DFT results

- tetragonal USbAs (space group #129): DFT (r2SCAN) (remark: metallic, and in good metals electrons carry most of the heat) K/μ 1.59, P-wave velocity VP 3.84 km s⁻¹, shear sound velocity 2.25 km s⁻¹, mean acoustic wave velocity 2.49 km s⁻¹, TD 254 K, lower limit of lattice thermal conductivity 0.54 W/m·K
- monoclinic Ag2Zn3Al2 (space group #12): DFT (r2SCAN) (remark: metallic, and in good metals electrons carry most of the heat) K/μ 4.52, P-wave velocity VP 4.10 km s⁻¹, shear sound velocity 1.70 km s⁻¹, mean acoustic wave velocity 1.92 km s⁻¹, TD 228 K, lower limit of lattice thermal conductivity 0.67 W/m·K
- tetragonal C8H12O8Si (space group #114): r2SCAN+rVV10 K/μ 2.14, P-wave velocity VP 3.56 km s⁻¹, shear sound velocity 1.91 km s⁻¹, mean acoustic wave velocity 2.13 km s⁻¹, TD 300 K, lower limit of lattice thermal conductivity 0.92 W/m·K
- monoclinic rubidium ditungstate (space group #14): DFT (r2SCAN) K/μ 1.71, P-wave velocity VP 3.95 km s⁻¹, shear sound velocity 2.26 km s⁻¹, mean acoustic wave velocity 2.52 km s⁻¹, TD 300 K, lower limit of lattice thermal conductivity 0.76 W/m·K
- monoclinic C12H14Br2I4N2Pb (space group #14): r2SCAN+rVV10 K/μ 2.65, P-wave velocity VP 2.45 km s⁻¹, shear sound velocity 1.23 km s⁻¹, mean acoustic wave velocity 1.38 km s⁻¹, TD 163 K, lower limit of lattice thermal conductivity 0.43 W/m·K
- orthorhombic Ca2SnS3 (space group #71): DFT (r2SCAN) K/μ 1.67, P-wave velocity VP 5.61 km s⁻¹, shear sound velocity 3.24 km s⁻¹, mean acoustic wave velocity 3.59 km s⁻¹, TD 372 K, lower limit of lattice thermal conductivity 0.81 W/m·K
- tetragonal ZrRhAu2 (space group #129): DFT (r2SCAN) (remark: metallic, and in good metals electrons carry most of the heat) K/μ 3.18, P-wave velocity VP 4.14 km s⁻¹, shear sound velocity 1.95 km s⁻¹, mean acoustic wave velocity 2.20 km s⁻¹, TD 253 K, lower limit of lattice thermal conductivity 0.67 W/m·K
- CaNiRhSi2 (space group I-4m2): DFT (r2SCAN) (remark: metallic, and in good metals electrons carry most of the heat) K/μ 1.88, P-wave velocity VP 6.20 km s⁻¹, shear sound velocity 3.46 km s⁻¹, mean acoustic wave velocity 3.85 km s⁻¹, TD 456 K, lower limit of lattice thermal conductivity 1.2 W/m·K
- orthorhombic Mn2CoB2 (space group #65): DFT (r2SCAN) (remark: metallic, and in good metals electrons carry most of the heat) K/μ 1.36, P-wave velocity VP 7.96 km s⁻¹, shear sound velocity 4.85 km s⁻¹, mean acoustic wave velocity 5.36 km s⁻¹, TD 762 K, lower limit of lattice thermal conductivity 2.2 W/m·K
- orthorhombic NiCu5 (space group #65): DFT (r2SCAN) (remark: metallic, and in good metals electrons carry most of the heat) K/μ 2.78, P-wave velocity VP 5.27 km s⁻¹, shear sound velocity 2.60 km s⁻¹, mean acoustic wave velocity 2.92 km s⁻¹, TD 388 K, lower limit of lattice thermal conductivity 1.2 W/m·K
- Ba3MgGa (space group Cmcm): r2SCAN+rVV10 (remark: metallic, and in good metals electrons carry most of the heat) K/μ 1.50, P-wave velocity VP 2.65 km s⁻¹, shear sound velocity 1.58 km s⁻¹, mean acoustic wave velocity 1.75 km s⁻¹, TD 150 K, lower limit of lattice thermal conductivity 0.27 W/m·K
- orthorhombic V2RuIr5 (space group #38): DFT (r2SCAN) (remark: metallic, and in good metals electrons carry most of the heat) K/μ 1.74, P-wave velocity VP 5.85 km s⁻¹, shear sound velocity 3.34 km s⁻¹, mean acoustic wave velocity 3.71 km s⁻¹, TD 462 K, lower limit of lattice thermal conductivity 1.2 W/m·K